Computed values

Compound; Symmetry; Functional; Width of the hyperbolic region [eV]; Mean interband ε″ (800–2500 nm)
Ti2Ni2Zn3; #166; DFT (r2SCAN); 0.00; 35
Y2Ag2Al3; #12; DFT (r2SCAN); 0.00; 40
Hf3Au2In3; #189; DFT (r2SCAN); 0.00; 43
La4SiPSe2; P2/m; r2SCAN+rVV10; 0.00; 3.8
CaIr2In5; Immm; DFT (r2SCAN); 0.00; 36
BaMg2Zn2Ge2; #166; DFT (r2SCAN); 0.00; 19
Sc2NiZn3; R-3m; DFT (r2SCAN); 0.00; 29
Zr2Pt2Zn3; #12; DFT (r2SCAN); 0.00; 29